First-principles data

Q: What does DFT-r2SCAN give for TaNi₇P₂ (I4/mmm, tetragonal)?
A: The cell volume (Z = 2) is 237.2 Å³.

Q: What does DFT-HSE06 give for MgHg3SSe2Te (Cm)?
A: The unit cell volume is 466.9 Å³ and the number of formula units Z is 2.